hR24-WB3 was studied in DFT-r2SCAN, where its unit cell volume (hexagonal axes) equals 219.4 Å³, its number of atoms in the cell equals 24 and its volume per atom equals 9.140 Å³.

4H-ZnS was studied in Stillinger-Weber (force field), where its unit cell volume (Z = 4) equals 158.0 Å³.